Simulation summary

## Mg2GaPN4 [Pmn21]
r²SCAN+rVV10 results
magnetic moment: 0.00 μB per formula unit